First-principles data

## Sc4SiAsSe2 (space group No. 10)
r²SCAN results
ρλ along the worst axis: 24.8 ×10⁻¹⁶ Ω m²

## U2W3Si4 (space group No. 14)
r²SCAN results
ρλ along the worst axis: 30.3 ×10⁻¹⁶ Ω m²
current spin polarisation P: -27 %

## Ba3Y3ScSe8 (space group No. 166)
r²SCAN+rVV10 results
ρλ along the worst axis: 34.3 ×10⁻¹⁶ Ω m²

## Sr2GeSi2 (space group No. 12)
r²SCAN results
ρλ along the worst axis: 75.5 ×10⁻¹⁶ Ω m²

## Ti2IrCu (space group No. 123)
r²SCAN results
ρλ along the worst axis: 12.3 ×10⁻¹⁶ Ω m²

## SrMg3Rh2 (space group No. 191)
r²SCAN results
ρλ along the worst axis: 30.4 ×10⁻¹⁶ Ω m²

## Mg2AgIn8 (space group No. 123)
r²SCAN results
ρλ along the worst axis: 10.9 ×10⁻¹⁶ Ω m²

## CoRu3As8 (space group No. 10)
r²SCAN results
ρλ along the worst axis: 531 ×10⁻¹⁶ Ω m²

## V4ZnSnC2 (space group No. 187)
r²SCAN results
ρλ along the worst axis: 121 ×10⁻¹⁶ Ω m²

## CoNb2S4 (space group No. 58)
r²SCAN results
ρλ along the worst axis: 191 ×10⁻¹⁶ Ω m²

## AuP2 (space group No. 65)
r²SCAN results
ρλ along the worst axis: 21.6 ×10⁻¹⁶ Ω m²

## CaRh2GaP (space group I4mm)
r²SCAN results
ρλ along the worst axis: 20.7 ×10⁻¹⁶ Ω m²